Simulation summary

In2AlP3 in C2221 was studied in GFN1-xTB (tight binding) (remark: doubtful: the cell isn't fully relaxed), where its cell volume V equals 590.4 Å³ and its number of formula units Z equals 4.
Ac4TeSeS4 in P2/m was studied in r2SCAN+rVV10, where its cell volume V equals 319.0 Å³ and its number of formula units Z equals 1.
N5RuZr5 in C2/m, no. 12 was studied in r2SCAN, where its cell volume V (22 atoms) equals 281.9 Å³ and its volume per atom equals 12.82 Å³.
D022 tantalum trialuminide in I4/mmm, no. 139 was studied in PBEsol, where its cell volume V equals 124.4 Å³, its number of atoms in the cell equals 8 and its volume per atom equals 15.55 Å³.